Calculated properties

With HSE06, we obtain for Al1 Co2 Nb2 (Immm) a cell volume (Z = 2) of 140.5 Å³.

Calculations on SrLaAgSeTe2 (Cmcm) with PET-OMat-S (machine-learned potential) yield a volume of the unit cell (Z = 4) of 745.8 Å³.

With PBEsol, we obtain for C1 Cu6 Mg2 (Fm-3m) a volume of the conventional unit cell of 438.2 Å³ and a number of atoms in the cell of 36.

Calculations on Cu1 Na1 S1 (Pnma) with HSEsol yield a unit cell volume (Z = 4) of 242.8 Å³.

With PBE, we obtain for Ni1 O3 Tl1 (R3c) a cell volume V (hexagonal axes) of 334.2 Å³ and a number of atoms in the cell of 30.

Calculations on Ca1 Mg1 O4 (P21/c) with PBEsol yield a volume of the conventional unit cell (12 atoms) of 132.4 Å³.

Calculations on ordered Mg0.2Cd0.8S0.2Se0.8 (Imm2) with PET-OMAD-S (machine-learned potential) yield a volume of the conventional unit cell (20 atoms) of 539.4 Å³.

Calculations on Co1 Ni2 O6 Ta1 (R3) with r2SCAN yield a volume of the unit cell (hexagonal axes, 30 atoms) of 306.3 Å³.

With r2SCAN, we obtain for KIn(SeO4)2 (R-3) a unit cell volume (hexagonal axes, Z = 3) of 540.7 Å³.

With r²SCAN+rVV10, we obtain for Al1 Cu1 I4 (P-42c) a unit cell volume (12 atoms) of 422.6 Å³.

Calculations on Au4 Bi1 Ce1 (F-43m) with r2SCAN yield a volume of the conventional unit cell (Z = 4) of 525.8 Å³.

With MACE-MPA-0 (machine-learned potential), we obtain for Ca1 Cl2 (P42/mnm) a volume of the conventional unit cell (6 atoms) of 175.5 Å³.

Calculations on H1 Mg2 N1 (R-3m) with PBEsol yield a volume of the conventional unit cell (hexagonal axes, Z = 3) of 132.2 Å³ and a volume per atom of 11.02 Å³.

Calculations on Al1 Ru5 W2 (Amm2) with PET-OMat-S (machine-learned potential) yield a unit cell volume (Z = 2) of 230.8 Å³.

With r2SCAN, we obtain for K1 O8 Ru4 (I4/m) a volume of the unit cell of 307.3 Å³ and a number of atoms in the cell of 26.

Calculations on TaWS4 (P-6m2) with rVV10 yield a unit cell volume (6 atoms) of 116.1 Å³.

Calculations on Cu4Hg2Sn2SeSTe6 (Cm) with MACE-MPA-0 (machine-learned potential) yield a unit-cell volume of 938.2 Å³, a number of formula units Z of 2 and a volume per atom of 29.32 Å³.

With r²SCAN+rVV10, we obtain for Bi2 Ge3 O9 (P63/m) a cell volume V of 410.5 Å³, a number of formula units Z of 2 and a volume per atom of 14.66 Å³.

Calculations on Li1 S2 Sc1 (P-3m1) with r2SCAN yield a conventional cell volume (4 atoms) of 72.28 Å³ and a volume per atom of 18.07 Å³.

With PBE+D3(BJ), we obtain for ordered CuS0.5Se0.5 (P3m1) a conventional cell volume of 214.1 Å³, a number of atoms in the cell of 12 and a volume per atom of 17.84 Å³.

With r2SCAN, we obtain for B3 Ir2 (C2/m) a volume of the unit cell of 201.6 Å³ and a number of formula units Z of 4.

With r2SCAN, we obtain for Mg35 Se1 (P3m1) a volume of the conventional unit cell of 810.0 Å³, a number of formula units Z of 1 and a volume per atom of 22.50 Å³.

Calculations on Ga2 Y1 (P6/mmm) with SCAN yield a unit-cell volume of 61.86 Å³ and a number of formula units Z of 1.

Calculations on Mn3 Nb2 Pt1 (P63/mmc) with PBEsol yield a unit cell volume (Z = 2) of 161.8 Å³ and a volume per atom of 13.49 Å³.

With HSE06, we obtain for Br3 Cl1 Cs2 F2 Ge1 (Fmm2) a unit-cell volume (36 atoms) of 1186 Å³.

Calculations on Bi1 Lu1 Se3 (P21/m) with r²SCAN+rVV10 yield a cell volume V of 289.3 Å³ and a number of formula units Z of 2.

With r²SCAN+rVV10, we obtain for B10 C6 Sc5 Ti6 (P-3m1) a unit cell volume (27 atoms) of 271.4 Å³.

With r2SCAN, we obtain for In1 O6 Sc1 Y2 (R-3) a volume of the unit cell (hexagonal axes) of 405.6 Å³ and a number of formula units Z of 3.

With r²SCAN+rVV10, we obtain for Co2 Nb1 Te3 (P21/m) a volume of the conventional unit cell of 275.9 Å³ and a number of atoms in the cell of 12.

With rev-vdW-DF2, we obtain for C3 S1 Se2 Y6 (C2/m) a unit-cell volume (24 atoms) of 468.3 Å³.

Calculations on pyrochlore In2Ge2O7 with HSE06 yield a unit cell volume of 917.8 Å³ and a number of atoms in the cell of 88.

With r2SCAN, we obtain for NaErSi2O6 (C2/c) a volume of the unit cell (40 atoms) of 494.0 Å³ and a volume per atom of 12.35 Å³.